{"formula": "CuAlF6", "sg": "R-3", "case": "start: r²SCAN", "xc": "spin-polarised G0W0@r2SCAN (with r2SCAN+U's spin-orbit coupling added)", "E_g (r²SCAN+G₀W₀+SOC) [eV]": 4.37, "conduction band edge spin splitting (r2SCAN+G0W0 with SOC) [eV]": 6.00, "E(lowest empty d) − E_CBM (G₀W₀/r²SCAN + SOC) [eV]": 0.00}